| Crystal | Space group | Functional | Result |
|---|---|---|---|
| Ba2Zn3 intermetallic | #166 | r2SCAN meta-GGA | volume of the unit cell (hexagonal axes) 502.4 Å³; number of formula units Z 3 |
| indium protactinium oxide (InPaO3) | #221 | r2SCANh | volume of the unit cell (5 atoms) 83.20 Å³; volume per atom 16.64 Å³ |
| cadmium zinc sulfide (CdZnS2) | #33 | PET-OMAD-S+D3(BJ) (machine-learned potential) | volume of the unit cell 338.7 Å³; number of formula units Z 4 |
| rutile nickel fluoride | - | WC | volume of the unit cell (Z = 2) 65.18 Å³ |
| Cd2GeSe4 | #82 | r2SCAN meta-GGA | volume of the unit cell (14 atoms) 380.0 Å³ |
| Cd3Mg3S5Te | #156 | rev-vdW-DF2 | volume of the unit cell (Z = 1) 306.3 Å³; volume per atom 25.53 Å³ |
| AgAsIn2S2 | #119 | PBEsol+D3 | volume of the unit cell 300.9 Å³; number of formula units Z 2 |
| gallium tin antimonide (GaSnSb) | #107 | r2SCAN+rVV10 | volume of the unit cell (Z = 2) 148.6 Å³ |
| iron cobalt boride (FeCo2B) | #62 | r2SCAN meta-GGA | volume of the unit cell (Z = 4) 152.2 Å³; volume per atom 9.510 Å³ |
| hafnium titanium oxide (Hf3TiO8) | #123 | MACE-MPA-0 (machine-learned potential) | volume of the unit cell 126.5 Å³; number of atoms in the cell 12 |
| Hf | Im-3m | r2SCAN+SOC | volume of the unit cell 44.22 Å³; number of atoms in the cell 2 |
| LiMn2F9 | P321 | HSE06 hybrid DFT | volume of the unit cell (Z = 1) 151.4 Å³ |
| Cd7S4Se3 | #44 | HSE06 hybrid DFT | volume of the unit cell 754.1 Å³; number of formula units Z 2 |
| AsSe2Te | #1 | r2SCAN+rVV10 | volume of the unit cell (8 atoms) 254.9 Å³; volume per atom 31.86 Å³ |
| CaAg2In3 intermetallic | #71 | r2SCAN meta-GGA | volume of the unit cell 567.4 Å³; number of atoms in the cell 24; volume per atom 23.64 Å³ |
| NbPd2Au intermetallic | #166 | r2SCAN meta-GGA | volume of the unit cell (hexagonal axes) 195.5 Å³; number of atoms in the cell 12; volume per atom 16.29 Å³ |
| Cu2Au8Zn3 | Cmmm | r2SCAN meta-GGA | volume of the unit cell 449.8 Å³; number of atoms in the cell 26 |
| Cd2Fe3Si | R-3m | DFT-LDA | volume of the unit cell (hexagonal axes, Z = 3) 239.6 Å³ |
| S5SbTa | #107 | MACE-MPA-0 (machine-learned potential) | volume of the unit cell (Z = 2) 496.6 Å³ |
| W3Ir2Ni intermetallic | #123 | DFT-LDA | volume of the unit cell (6 atoms) 83.12 Å³ |
| thorium iridium boride (ThIr2B2) | #70 | r2SCAN meta-GGA | volume of the unit cell 604.4 Å³; number of formula units Z 8 |
| AsIn3P2 | #156 | DFT (PBE) | volume of the unit cell (Z = 1) 166.4 Å³; volume per atom 27.73 Å³ |
| rubidium copper fluoride (RbCuF4) | #63 | r2SCAN meta-GGA | volume of the unit cell (Z = 4) 375.6 Å³; volume per atom 15.65 Å³ |
| B2 AuMg | - | r2SCAN meta-GGA | volume of the unit cell (2 atoms) 34.86 Å³ |